Task: estimate the DFT (r2SCAN) result for Gd₂Si₂O₇ (P-1).
Answer: vibrational entropy at 50 K 15 J/(mol K), vibrational entropy at 100 K 53 J/(mol K), vibrational entropy at 200 K 131 J/(mol K), vibrational entropy at 298 K 199 J/(mol K), vibrational entropy at 600 K 352 J/(mol K) and vibrational entropy at 1000 K 482 J/(mol K)

Q: What does DFT (r2SCAN) give for Sc₅Ge₄ (Pnma)?
A: The vibrational entropy at 50 K is 19.8 J/(mol K), the vibrational entropy at 100 K is 83.7 J/(mol K), the vibrational entropy at 200 K is 200.7 J/(mol K), the vibrational entropy at 298 K is 281.7 J/(mol K), the vibrational entropy at 600 K is 433.8 J/(mol K) and the vibrational entropy at 1000 K is 547.2 J/(mol K).

Q: What does DFT (r2SCAN) give for MnRhTiSe₄ (Cm)?
A: The vibrational entropy at 50 K is 25.9 J/(mol K), the vibrational entropy at 100 K is 85.4 J/(mol K), the vibrational entropy at 200 K is 181.3 J/(mol K), the vibrational entropy at 298 K is 245.7 J/(mol K), the vibrational entropy at 600 K is 364.0 J/(mol K) and the vibrational entropy at 1000 K is 452.2 J/(mol K).

Q: What does DFT (r2SCAN) give for pyrochlore-type PbTcO₃?
A: The vibrational entropy at 50 K is 18.5 J/(mol K), the vibrational entropy at 100 K is 43.0 J/(mol K), the vibrational entropy at 200 K is 89.0 J/(mol K), the vibrational entropy at 298 K is 126.0 J/(mol K), the vibrational entropy at 600 K is 203.5 J/(mol K) and the vibrational entropy at 1000 K is 265.0 J/(mol K).

Task: estimate the r2SCAN+U result for Y₂ZnMnO₆ (P2₁/c).
Answer: vibrational entropy at 50 K 9 J/(mol K), vibrational entropy at 100 K 41 J/(mol K), vibrational entropy at 200 K 119 J/(mol K), vibrational entropy at 298 K 188 J/(mol K), vibrational entropy at 600 K 340 J/(mol K) and vibrational entropy at 1000 K 462 J/(mol K)

Task: estimate the DFT (r2SCAN) result for Ba7Ge(BO3)6 (R-3).
Answer: vibrational entropy at 50 K 77 J/(mol K), vibrational entropy at 100 K 221 J/(mol K), vibrational entropy at 200 K 480 J/(mol K), vibrational entropy at 298 K 678 J/(mol K), vibrational entropy at 600 K 1120 J/(mol K) and vibrational entropy at 1000 K 1491 J/(mol K)

Task: estimate the DFT (r2SCAN) result for ZnPtTeO₆ (P-31c).
Answer: vibrational entropy at 50 K 9.9 J/(mol K), vibrational entropy at 100 K 38.7 J/(mol K), vibrational entropy at 200 K 102.6 J/(mol K), vibrational entropy at 298 K 160.2 J/(mol K), vibrational entropy at 600 K 290.7 J/(mol K) and vibrational entropy at 1000 K 398.7 J/(mol K)

Q: What does r2SCAN+U give for ordered Ba₀.₅Ca₀.₅CoF₄ (P-1)?
A: The vibrational entropy at 50 K is 15.0 J/(mol K), the vibrational entropy at 100 K is 48.0 J/(mol K), the vibrational entropy at 200 K is 112.8 J/(mol K), the vibrational entropy at 298 K is 162.0 J/(mol K), the vibrational entropy at 600 K is 259.8 J/(mol K) and the vibrational entropy at 1000 K is 334.8 J/(mol K).